{"compound": "Zn2Ba", "space_group": "Imma", "system": "Ca-for-Ba substitution, 1 in every 8 substituted", "method": "r2SCAN+SOC", "remark": "doubtful: it includes the strain energy of another functional's geometry", "substitutional energy [eV]": -0.1}
{"compound": "Cs4Cl3Br", "space_group": "Pm-3m", "system": "Se-for-Br substitution, 1 in every 4 substituted", "method": "PET-OMat-S+D3(BJ) (machine-learned potential)", "substitutional energy [eV]": 2.9}
{"compound": "CdIn2S2Se2", "space_group": "C2", "system": "Pb substituting for In (site 1 of 2), 1 in 10", "method": "HSE06", "substitutional energy [eV]": 1.7}
{"compound": "Bi3Y4", "space_group": "I-43d", "system": "Sb-for-Bi substitution, 1 in every 12 substituted", "method": "HSE06", "substitutional energy [eV]": -0.6}
{"compound": "Y2Cr2CSi2", "space_group": "C2/m", "system": "Sb substituting for Si, 1 in 8", "method": "GGA-PBEsol", "substitutional energy [eV]": 0.8}
{"compound": "Al3LaO6", "space_group": "C2/c", "system": "Y-for-La substitution, 1 in every 4 substituted", "method": "r²SCAN", "substitutional energy [eV]": 0.0}
{"compound": "Ga3Zn4CuLa2", "space_group": "C222", "system": "In-for-Zn substitution (site 3 of 3), 1 in every 12 substituted", "method": "HSE06", "remark": "doubtful", "substitutional energy [eV]": -0.2}
{"compound": "Pt3B2", "space_group": "R-3c", "system": "C-for-B substitution, 1 in every 16 substituted", "method": "PET-OMAD-S (machine-learned potential)", "substitutional energy [eV]": 2.9}